Calculated properties

## Cu4Ta5Si4 (I4/m)
r2SCAN results
5d-projected electron count per Ta site in the occupied bands: 4.2
occupied Ta 5d band centre relative to E_F: -2.75 eV
3d-projected electron count per Cu site in the occupied bands: 9.7
occupied Cu 3d band centre relative to E_F: -3.96 eV
3p-projected electron count per Si site in the occupied bands: 3.2
occupied Si 3p band centre relative to E_F: -4.26 eV

## Cu2Ni2Co (P-3m1)
r2SCAN results
L* (CIELAB colour): 84
CIELAB a*: 1
color parameter b*: 3
chroma (C*_ab): 3

## film of Co(0001) on Mo-terminated A15-structured Mo3Si(001)
r²SCAN+rVV10 results
film–substrate separation: 1.47 angstrom

## ThTc2 (P63/mmc)
r2SCAN results
superconducting gap Δ: 0.40 meV
superconducting gap spread: 36 %
London penetration depth λ_L: 69 nm
coherence length in the superconducting state: 120 nm
γ (with electron-phonon mass enhancement): 8.6 mJ/(K² mol of formula units)
density of states at the Fermi level for both spins: 0.70 per eV per atom